Computed values

wurtzite CdSe in P63mc / PBE+D4 / conventional cell volume (4 atoms) 116.2 Å³ / volume per atom 29.05 Å³
Pd2Si in P-62m / r2SCAN / conventional cell volume (Z = 3) 127.0 Å³ / volume per atom 14.11 Å³
Ta2N2PBr in Pc, monoclinic / rev-vdW-DF2 / conventional cell volume (Z = 2) 227.6 Å³
Co3RhNi2 in P3m1 / PBEsol / conventional cell volume 66.64 Å³ / number of formula units Z 1
LiMgSbO4 in Imma, orthorhombic / r2SCAN / conventional cell volume 317.2 Å³ / number of formula units Z 4
B1 MgTe / r2SCAN+rVV10 / conventional cell volume 208.6 Å³ / number of formula units Z 4 / volume per atom 26.07 Å³
Ga5N4Sb in Cm, monoclinic / MACE-MPA-0 (machine-learned potential) / conventional cell volume 285.5 Å³ / number of formula units Z 2 / volume per atom 14.27 Å³
barium copper sulfide (BaCu2S2) in I4_1/amd, tetragonal / r2SCAN / conventional cell volume (20 atoms) 500.0 Å³
Ca2MoWO8 in I-4 / PET-OMAD-S (machine-learned potential) / conventional cell volume 306.8 Å³ / number of formula units Z 2 / volume per atom 12.78 Å³
cesium tungsten oxide (Cs2WO4) in Pnma, orthorhombic / r2SCAN+rVV10 / conventional cell volume (Z = 4) 631.7 Å³
Sr3NiSb2O9 in P-3m1, trigonal / HSE06 / conventional cell volume 190.7 Å³ / number of formula units Z 1
Ti2Si2N4SO in Cm, monoclinic / PBE / conventional cell volume 269.2 Å³ / number of formula units Z 2 / volume per atom 13.46 Å³
ruthenium indium oxide (RuInO4) in P2_1/c, monoclinic / r2SCAN / conventional cell volume 141.9 Å³ / number of atoms in the cell 12
wurtzite-stannite Cu2CdSiSe4 / PBEsol / conventional cell volume (16 atoms) 350.6 Å³
zinc blende SiGe in F-43m, cubic / PET-OMat-S (machine-learned potential) / conventional cell volume 175.6 Å³ / number of formula units Z 4
Y4Sb3Te in Pmm2, orthorhombic / BEEF-vdW / conventional cell volume 247.4 Å³ / number of formula units Z 1